DFT-r2SCAN run on Th2Cu4GaSi3 (space group P-4m2) finished: ρ × λ (worst axis) = 37.7 ×10⁻¹⁶ Ω m²
HSE06 with spin–orbit coupling run on CuIn3P2S2 (space group P-4m2), n-type carriers finished: absolute Seebeck coefficient S(T = 600 K) at doping level N = 1e+18 cm⁻³ = -310 uV/K, absolute Seebeck coefficient S(T = 600 K) at doping level N = 1e+19 cm⁻³ = -138 uV/K, absolute Seebeck coefficient S(T = 600 K) at doping level N = 1e+20 cm⁻³ = -44 uV/K
DFT-r2SCAN run on β-NaCaAlF6, (10-10) slab, outermost layer F, subsurface F, F and Na, from the bulk band edges finished: surface IP = 9.9 eV
DFT-r2SCAN run on AuHfF6 (space group I4/mmm) finished: hole effective mass m_h* in the (001) plane = 0.91 m₀
r2SCAN+rVV10 run on C11H11ClN2O2S (space group P-1) finished: single-crystal elastic constant C45 = 1.6 GPa, single-crystal elastic constant C46 = -1.7 GPa, single-crystal elastic constant C56 = 0.0 GPa
HSE06 with spin–orbit coupling run on Ba3SnTeS4 (space group Cmcm), electrons finished: absolute Seebeck coefficient S(T = 900 K) at doping level N = 1e+18 cm⁻³ = -598 uV/K, absolute Seebeck coefficient S(T = 900 K) at doping level N = 1e+19 cm⁻³ = -400 uV/K, absolute Seebeck coefficient S(T = 900 K) at doping level N = 1e+20 cm⁻³ = -212 uV/K, absolute Seebeck coefficient S(T = 900 K) at doping level N = 1e+21 cm⁻³ = -72 uV/K
DFT-r2SCAN run on Al8SiO14 (space group Pmc21) finished: largest electro-optic n³r normalised to the permittivity along the field = 0.14 pm/V
DFT-HSE06 run on Rb2Pt3S4 (space group Fmmm), substitutional chromium impurity at the platinum site, on the 8e position, fractional coordinates 0.25, 0.25, 0 (remark: further charges may be stable) finished: E(0/+1) - E_VBM = 0.11 eV, E_CBM - E(0/+1) = 2.26 eV
DFT-r2SCAN run on Nb2MoRu (space group Fm-3m) finished: single-crystal elastic constant C11 = 454 GPa, single-crystal elastic constant C12 = 134 GPa, single-crystal elastic constant C44 = 82.5 GPa
DFT-HSE06 run on Ga3AlN2As2 (space group Pm) (remark: doubtful: it includes the strain energy of another functional's geometry) finished: formation energy from the elements = -0.4 eV atom⁻¹
DFT-r2SCAN run on GdZnPO (space group R-3m) finished: first moment of the normalized gadolinium partial phonon density of states = 129 cm-1, first moment of the normalized zinc partial phonon density of states = 146 cm-1, first moment of the normalized phosphorus partial phonon density of states = 280 cm-1, first moment of the normalized oxygen partial phonon density of states = 378 cm-1
r2SCAN+U run on CaCrO3 (space group C2/c) finished: formation energy from the elements = -2.6 eV atom⁻¹
DFT-r2SCAN run on CrAsS (space group P213) finished: minimum As–S interatomic distance = 2.29 Å, minimum Cr–S interatomic distance = 2.46 Å
DFT-r2SCAN run on Fe2CoNi3 (space group Cmmm) finished: formation energy from the elements = -0.1 eV atom⁻¹
GFN1-xTB (tight binding) run on Ga3AlN4 (space group P-43m), +1.6% (001) biaxial strain finished: volume = 13 Å^3/atom
r2SCAN+rVV10 run on HfN(100) (Fm-3m) on top of RuSi(100) (P213) finished: shortest interatomic distance across the interface = 2.11 Å, interface dipole = -2.48 eV